First-principles data

HSE06 hybrid DFT gives SnV$_{2}$(PO$_{4}$)$_{3}$ [#5] a calculated least direct gap of 1.99 eV and a calculated band gap with spin-orbit coupling of 1.97 eV.

HSE06 hybrid DFT predicts that Mn$_{2}$Fe(PO$_{4}$)$_{3}$ [#15] has a calculated least direct gap of 2.09 eV.

HSE06 hybrid DFT gives ScInO$_{3}$ [#148] a calculated least direct gap of 5.09 eV.

LAK predicts that antifluorite K$_{2}$Se [#225] has a calculated least direct gap of 2.66 eV.

r2SCAN+rVV10 gives RbAgNpBr$_{6}$ [#163] a calculated least direct gap of 1.18 eV and a calculated band gap with spin-orbit coupling of 1.19 eV.

HSE06 hybrid DFT predicts that CsCu$_{3}$Sc$_{2}$S$_{5}$ [#63] has a calculated least direct gap of 2.14 eV and a calculated band gap with spin-orbit coupling of 2.14 eV.

HSE06+D3 gives CsCl$_{3}$ [#166] a calculated least direct gap of 4.15 eV, a calculated band gap with spin-orbit coupling of 4.01 eV, a density of 3.21 g/cm³ and an energy above competing phases of 10 meV/atom.

r2SCAN+rVV10 predicts that Rb$_{2}$SnAs$_{2}$S$_{6}$ [#147] has a calculated least direct gap of 1.31 eV and a calculated band gap with spin-orbit coupling of 1.20 eV.

HSE06 hybrid DFT gives NaTlSO$_{4}$ [#159] a calculated least direct gap of 5.66 eV, a calculated band gap with spin-orbit coupling of 5.40 eV and a calculated least direct gap with spin-orbit coupling of 5.45 eV.

r2SCAN+U gives Li$_{4}$Cr$_{3}$Nb$_{2}$V$_{3}$O$_{16}$ [#8] a calculated least direct gap of 1.30 eV.

r2SCAN+rVV10 predicts that C$_{6}$H$_{12}$O$_{4}$·H$_{2}$O [#5] has a calculated least direct gap of 6.49 eV.

HSE06 hybrid DFT gives PbBi2Se2S2 [R-3m] a calculated least direct gap of 0.87 eV, a calculated band gap with spin-orbit coupling of 0.22 eV and a calculated least direct gap with spin-orbit coupling of 0.22 eV.